Computed values

With SevenNet-0 (machine-learned potential), we obtain for SO₂ [P4₂/mnm] (remark: doubtful: it includes the strain energy of another functional's geometry) a relative energy vs. the Aea2 polymorph of 1051 meV atom⁻¹.